DFT results

LuSeF (Pnma) / r2SCAN+SOC / SOC-induced valence-band spin splitting: 0.00 meV / valence-band spin-splitting coefficient α: 0.00 eV Å / conduction-band spin splitting: 0.00 meV / spin-splitting coefficient α for conduction electrons: 0.00 eV Å
C<sub>12</sub>H<sub>19</sub>N<sub>3</sub>O<sub>2</sub> (P-1) / r2SCAN+SOC / SOC-induced valence-band spin splitting: 0.00 meV / valence-band spin-splitting coefficient α: 0.00 eV Å / conduction-band spin splitting: 0.00 meV / spin-splitting coefficient α for conduction electrons: 0.00 eV Å
K<sub>2</sub>Sr<sub>2</sub>UO<sub>6</sub> (C2/m) / r2SCAN+SOC / SOC-induced valence-band spin splitting: 0.00 meV / valence-band spin-splitting coefficient α: 0.00 eV Å / conduction-band spin splitting: 0.00 meV / spin-splitting coefficient α for conduction electrons: 0.00 eV Å
C<sub>8</sub>H<sub>7</sub>BrO<sub>4</sub> (P2<sub>1</sub>/c) / r2SCAN+SOC / SOC-induced valence-band spin splitting: 0.00 meV / valence-band spin-splitting coefficient α: 0.00 eV Å / conduction-band spin splitting: 0.00 meV / spin-splitting coefficient α for conduction electrons: 0.00 eV Å
RbAlH2 (Pnma) / r2SCAN+SOC / SOC-induced valence-band spin splitting: 0.00 meV / valence-band spin-splitting coefficient α: 0.00 eV Å / conduction-band spin splitting: 0.00 meV / spin-splitting coefficient α for conduction electrons: 0.00 eV Å
C<sub>10</sub>H<sub>6</sub>Cl<sub>4</sub>GaNSe<sub>2</sub> (P-1) / r2SCAN+SOC / SOC-induced valence-band spin splitting: 0.00 meV / valence-band spin-splitting coefficient α: 0.00 eV Å / conduction-band spin splitting: 0.00 meV / spin-splitting coefficient α for conduction electrons: 0.00 eV Å
LiLaBe2H8 (P-3) / r2SCAN+SOC / SOC-induced valence-band spin splitting: 0.00 meV / valence-band spin-splitting coefficient α: 0.00 eV Å / conduction-band spin splitting: 0.00 meV / spin-splitting coefficient α for conduction electrons: 0.00 eV Å
ZnScInS3 (Cmcm) / r2SCAN+SOC / SOC-induced valence-band spin splitting: 0.00 meV / valence-band spin-splitting coefficient α: 0.00 eV Å / conduction-band spin splitting: 0.00 meV / spin-splitting coefficient α for conduction electrons: 0.00 eV Å
Sr<sub>3</sub>AlAs<sub>3</sub> (Pnma) / r2SCAN+SOC / SOC-induced valence-band spin splitting: 0.00 meV / valence-band spin-splitting coefficient α: 0.00 eV Å / conduction-band spin splitting: 0.00 meV / spin-splitting coefficient α for conduction electrons: 0.00 eV Å
Li<sub>2</sub>ScReN<sub>4</sub> (I2<sub>1</sub>2<sub>1</sub>2<sub>1</sub>) / r2SCAN+SOC / SOC-induced valence-band spin splitting: 0.00 meV / conduction-band spin splitting: 79 meV
In<sub>3</sub>O<sub>3</sub>(PO<sub>4</sub>) (R3m) / r2SCAN+SOC / SOC-induced valence-band spin splitting: 0.00 meV / conduction-band spin splitting: 0.00 meV
AgVBr<sub>6</sub> (R-3) / r2SCAN+SOC / SOC-induced valence-band spin splitting: 0.00 meV / valence-band spin-splitting coefficient α: 0.00 eV Å / conduction-band spin splitting: 0.00 meV / spin-splitting coefficient α for conduction electrons: 0.00 eV Å
KPa(PO4)2 (P-3) / r2SCAN+SOC / SOC-induced valence-band spin splitting: 0.00 meV / valence-band spin-splitting coefficient α: 0.00 eV Å / conduction-band spin splitting: 0.00 meV / spin-splitting coefficient α for conduction electrons: 0.00 eV Å
C<sub>8</sub>H<sub>12</sub>N<sub>2</sub>O<sub>4</sub> (P-1) / r2SCAN+SOC / SOC-induced valence-band spin splitting: 0.00 meV / valence-band spin-splitting coefficient α: 0.00 eV Å / conduction-band spin splitting: 0.00 meV / spin-splitting coefficient α for conduction electrons: 0.00 eV Å
KSrBeCl5 (C2/c) / r2SCAN+SOC / SOC-induced valence-band spin splitting: 0.00 meV / valence-band spin-splitting coefficient α: 0.00 eV Å / conduction-band spin splitting: 0.00 meV / spin-splitting coefficient α for conduction electrons: 0.00 eV Å
Ba<sub>3</sub>AgBiO<sub>6</sub> (R-3c) / r2SCAN+SOC / SOC-induced valence-band spin splitting: 0.00 meV / valence-band spin-splitting coefficient α: 0.00 eV Å / conduction-band spin splitting: 0.00 meV / spin-splitting coefficient α for conduction electrons: 0.00 eV Å